CaYAuSi₃ (Fmmm, No. 69) by DFT (r2SCAN) => ⟨V_Bader⟩(Ca) 13.4 Å3, ⟨V_Bader⟩(Y) 16.2 Å3, ⟨V_Bader⟩(Au) 28.8 Å3, ⟨V_Bader⟩(Si) 21.2 Å3
YRuAl₁₁ (C2/m, No. 12) by DFT (r2SCAN) => ⟨V_Bader⟩(Y) 16.4 Å3, ⟨V_Bader⟩(Ru) 36.1 Å3, ⟨V_Bader⟩(Al) 14.8 Å3